DFT results

| Compound | Space group | Functional | Result |
|---|---|---|---|
| Cu9 Pd2 Rh1 | P4/mmm | r2SCAN | volume of the unit cell 147.6 Å³; number of formula units Z 1 |
| Ge1 Hf1 Te4 | Cmc2_1 | vdW-DF-cx | volume of the unit cell 683.5 Å³; number of atoms in the cell 24; volume per atom 28.48 Å³ |
| Be1 F6 Rb1 Y1 | P2_1/m | r2SCAN | volume of the unit cell (Z = 2) 246.4 Å³ |
| Bi2 Te3 | R-3c | r2SCAN | volume of the unit cell (hexagonal axes, Z = 6) 1154 Å³ |
| Mg2HgZnSe2S2 | C2 | HSE06 | volume of the unit cell 389.9 Å³; number of formula units Z 2; volume per atom 24.37 Å³ |
| Al1 As4 B3 | Pmm2 | r2SCAN+D3(BJ) | volume of the unit cell 161.5 Å³; number of atoms in the cell 8 |
| Cu2 La1 Zn1 | R3m | r2SCAN | volume of the unit cell (hexagonal axes, Z = 3) 233.6 Å³ |
| C4 Hf1 Nb1 Ta1 W1 | Cm | PET-OMat-S (machine-learned potential) | volume of the unit cell 181.6 Å³; number of atoms in the cell 16 |